At the MACE-MPA-0 (machine-learned potential) level, Ga6P5As (Cm) shows a cell volume of 507.6 Å³, a number of formula units Z of 2 and a volume per atom of 21.15 Å³.

At the r2SCAN level, GaAl2N3 (Cmc21) shows a cell volume V (24 atoms) of 257.4 Å³.

According to r2SCAN, La2H5 (P4/mmm) has a cell volume V of 88.55 Å³ and a number of formula units Z of 1.

According to r2SCAN, Zr2TaGa2 (P4/mbm) has a volume of the conventional unit cell of 186.9 Å³, a number of atoms in the cell of 10 and a volume per atom of 18.69 Å³.

At the PBEsol+U level, SrBaMg4Sb4 (P2/m) shows a unit cell volume of 308.0 Å³, a number of formula units Z of 1 and a volume per atom of 30.80 Å³.

At the MACE-MPA-0 (machine-learned potential) level, B2 CoGa (Pm-3m) shows a volume of the unit cell of 23.93 Å³ and a number of formula units Z of 1.

According to r2SCAN-L, Sc3Zr (P-6m2) has a unit-cell volume of 96.74 Å³ and a number of atoms in the cell of 4.

At the MACE-MPA-0 (machine-learned potential) level, Ca2CdCuO4 (Cmmm) shows a unit cell volume (Z = 2) of 213.5 Å³.

According to PET-MAD-S 1.6 (machine-learned potential), GaAlNP (Pmm2) has a unit cell volume of 60.36 Å³, a number of formula units Z of 1 and a volume per atom of 15.09 Å³.

According to SevenNet-0 (machine-learned potential), SnSb (P6/mmm) has a unit cell volume of 57.77 Å³ and a number of atoms in the cell of 2.

At the PBEsol level, Cu3Au-type ScIr3 shows a cell volume (4 atoms) of 59.10 Å³ and a volume per atom of 14.77 Å³.

At the r2SCAN level, LaSn2NbO6 (R-3) shows a volume of the conventional unit cell (hexagonal axes, 30 atoms) of 459.3 Å³ and a volume per atom of 15.31 Å³.

According to PET-MAD-S 1.6 (machine-learned potential), V4GaAlN2 (P-6m2) has a cell volume V (8 atoms) of 90.67 Å³.

According to PBEsol, MgSeO4 (I-4) has a unit cell volume of 221.3 Å³ and a number of atoms in the cell of 12.

According to EAM (force field), AgCuAl2 (R3m) (remark: doubtful: it relaxed to a cell whose proportions differ from the given one's by over 8%) has a cell volume (hexagonal axes, Z = 3) of 188.0 Å³ and a volume per atom of 15.67 Å³.

At the r2SCAN+rVV10 level, K2ZrH6 (P-62m) shows a unit cell volume of 113.9 Å³ and a number of atoms in the cell of 9.

At the HSE06+D3 level, YIn7Sb24S48 (Cm) shows a volume of the conventional unit cell of 3920 Å³, a number of formula units Z of 2 and a volume per atom of 24.50 Å³.

According to PBEsol, TiSiC2 (P-4m2) has a cell volume (Z = 1) of 46.53 Å³.

According to MACE-MPA-0 (machine-learned potential), TiWSi4 (F222) has a conventional cell volume of 328.2 Å³ and a number of formula units Z of 4.

According to r2SCAN+rVV10, AgCdBeAlS4 (Pc) has a unit cell volume of 319.0 Å³, a number of formula units Z of 2 and a volume per atom of 19.94 Å³.

At the PET-OMat-S (machine-learned potential) level, NiSi (P6_3/mmc) shows a unit cell volume (Z = 2) of 51.25 Å³.

According to r2SCAN+D3(BJ), CsNaCdTe2 (I-4m2) has a unit cell volume of 356.9 Å³ and a number of formula units Z of 2.

At the PET-MAD-S 1.6 (machine-learned potential) level, Si3As4 (I-43d) shows a cell volume (28 atoms) of 597.0 Å³ and a volume per atom of 21.32 Å³.

At the PBEsol+D3(BJ) level, Mg3Ga2O6 (R3m) shows a unit-cell volume (hexagonal axes, Z = 3) of 360.2 Å³.

At the rVV10 level, Sn3Ge2S5Se5 (Cm) shows a volume of the conventional unit cell of 722.0 Å³ and a number of formula units Z of 2.

According to r2SCAN, B2 VRu (Pm-3m) has a volume of the conventional unit cell (2 atoms) of 26.74 Å³.

According to r2SCAN, BaAu2Te2 (I4/mmm) has a unit cell volume (Z = 2) of 286.5 Å³.

According to r2SCAN, AgAlO2 (Pna2_1) has a unit cell volume of 203.7 Å³ and a number of atoms in the cell of 16.

According to PET-MAD-S 1.6 (machine-learned potential), In4AsPBi2 (I-4) has a unit-cell volume of 513.5 Å³, a number of formula units Z of 2 and a volume per atom of 32.09 Å³.

At the HSE06 level, Mg2TeO5 (C2/c) shows a unit-cell volume (Z = 4) of 353.6 Å³ and a volume per atom of 11.05 Å³.

According to PBE, LiAg3Be4P4 (I4mm) has a volume of the unit cell (24 atoms) of 343.7 Å³.

At the PBE level, InGa2As3 (P3m1) shows a conventional cell volume (6 atoms) of 154.3 Å³ and a volume per atom of 25.72 Å³.